DFT results

C2H6Cd3I6N2O2 (space group Pnnm) | r2SCAN+rVV10 | conventional cell volume: 910.1 Å³ | number of atoms in the cell: 42
Ba2SrMg2As4 (space group C2/m) | r2SCANh | conventional cell volume (Z = 2): 513.2 Å³ | volume per atom: 28.51 Å³
CGe2Si2 (space group Imm2) | DFT-HSE06 | conventional cell volume (Z = 4): 335.5 Å³
GaMg7 (space group P-6m2) | DFT-PBEsol | conventional cell volume (Z = 1): 170.9 Å³
ordered Hf0.25Zr0.75N (space group Pmmm) | DFT (LDA) | conventional cell volume: 91.80 Å³ | number of atoms in the cell: 8
Zn6MoZr (space group P4/mmm) | DFT (LDA) | conventional cell volume (8 atoms): 117.4 Å³ | volume per atom: 14.68 Å³
Cu5Ir3 (space group P63/mmc) | DFT-r2SCAN | conventional cell volume: 204.8 Å³ | number of formula units Z: 2
monoclinic GeP (space group C2/m) | r2SCAN+D4 | conventional cell volume: 516.2 Å³ | number of atoms in the cell: 24
Hg3Mg2CaO6 (space group C2/m) | DFT-PBEsol | conventional cell volume: 345.9 Å³ | number of atoms in the cell: 24 | volume per atom: 14.41 Å³
In3Sc2YTe6 (space group C2/m) | DFT-PBEsol | conventional cell volume: 719.8 Å³ | number of formula units Z: 2
Ga4Ag4ScZr3 (space group C2/m) | PET-OMat-S (machine-learned potential) | conventional cell volume (24 atoms): 446.1 Å³
Rh2CsSi2 (space group I4/mmm) | r2SCAN+rVV10 | conventional cell volume: 237.6 Å³ | number of formula units Z: 2